Calculated properties

## Ge₆Mn₆Tb [No. 191]
r2SCAN meta-GGA results
incompressibility: 133 GPa

## BeSb₂Si [No. 122]
r2SCAN+rVV10 results
incompressibility: 64 GPa

## HfSc₂Se₄ [No. 65]
r2SCAN meta-GGA results
incompressibility: 67 GPa

## Mn₂O₆Pd [No. 162]
r2SCAN+U+rVV10 results
incompressibility: 77 GPa

## Na₄O₅W [No. 79]
GGA-PBEsol results
incompressibility: 44 GPa

## IrPd₃Sn₄Sr₂ [No. 115]
r2SCAN meta-GGA results
incompressibility: 85 GPa

## N₂SiSr [No. 14]
r2SCAN+rVV10 results
incompressibility: 114 GPa

## BaCuO₆Se₂ [No. 31]
r2SCAN meta-GGA results
incompressibility: 44 GPa